DFT results

r2SCAN run on alpha-WNbLiO6 finished: total spin moment = 0.00 μB/formula unit
r2SCAN run on BeCu2SiTe4 (I-4, no. 82) finished: total spin moment = 0.00 μB/formula unit
r2SCAN+rVV10 run on Heusler GaNbRu2 (Fm-3m, no. 225) finished: total spin moment = 0.00 μB/formula unit
r2SCAN run on Ni3CeTe6 (R-3, no. 148) finished: total spin moment = 0.00 μB/formula unit
r2SCAN+rVV10 run on Ag2CrO4 (Fddd) finished: total spin moment = 0.00 μB/formula unit
LAK run on Ru3PrB2 (P6/mmm, no. 191) (remark: other calculations of this phase find no net moment) finished: total spin moment = 1.78 μB/formula unit
r2SCAN run on CsAuGeS4 (P42/mnm) finished: total spin moment = 0.00 μB/formula unit
r2SCAN run on Ti9Bi4O18 (P-1, no. 2) finished: total spin moment = 0.00 μB/formula unit
PBEsol run on Ni6Co3Cu2Al (Immm) (remark: another spin order may be lower) finished: total spin moment = 7.11 μB/formula unit
r2SCAN run on VNb2Si6 (C222, no. 21) finished: total spin moment = 0.00 μB/formula unit
r2SCAN+U run on Fe3B2O6 (Pnnm, no. 58) finished: total spin moment = 0.00 μB/formula unit
HSE06 run on Ti2ZrPb3O9 (Pmm2, no. 25) finished: total spin moment = 0.00 μB/formula unit